Computed values

crystal & theory & reflectivity (450 nm) [%] & reflectivity (550 nm) [%] & reflectivity (633 nm) [%] & reflectivity (650 nm) [%] \\
\hline
antiperovskite Fe$_3$RhN & r²SCAN & 53 & 50 & 49 & 50 \\